Th4Ge3N2 (space group C2/m); DFT-r2SCAN; intraband plasma frequency 1.18 eV; v_F,rms 3.34 ×10⁵ m/s; ρ_0λ product 129 ×10⁻¹⁶ Ω m²; ω_p,min 0.58 eV; maximum Drude plasma frequency 1.51 eV; ρ × λ (best axis) 84.2 ×10⁻¹⁶ Ω m²
LaYCu₄Sn₄ (space group P4mm, #99); DFT-r2SCAN; intraband plasma frequency 4.23 eV; v_F,rms 6.63 ×10⁵ m/s; ρ_0λ product 19.3 ×10⁻¹⁶ Ω m²; ω_p,min 3.45 eV; maximum Drude plasma frequency 4.57 eV; ρ × λ (best axis) 16.7 ×10⁻¹⁶ Ω m²
BiSc₄N₂S (space group P6̄m2, #187); DFT-r2SCAN; intraband plasma frequency 3.85 eV; v_F,rms 4.11 ×10⁵ m/s; ρ_0λ product 15.0 ×10⁻¹⁶ Ω m²; ω_p,min 1.69 eV; maximum Drude plasma frequency 4.56 eV; ρ × λ (best axis) 11.1 ×10⁻¹⁶ Ω m²
TmFe₆Ga₆ (space group Immm, #71); DFT-r2SCAN; intraband plasma frequency 3.10 eV; v_F,rms 3.70 ×10⁵ m/s; ρ_0λ product 22.6 ×10⁻¹⁶ Ω m²; ω_p,min 2.50 eV; maximum Drude plasma frequency 3.92 eV; ρ × λ (best axis) 16.8 ×10⁻¹⁶ Ω m²